First-principles data

Within r²SCAN, ZnZr$_8$N$_4$(210) surface (I4/m) is found to have a surface energy γ of 1.9 J m⁻².
KBaBiPoO6 (P21/m) was studied in r²SCAN, where its real part of the dielectric constant at a wavelength of 633 nm equals 2.3 and its imaginary permittivity ε″ at 633 nm equals 2.1.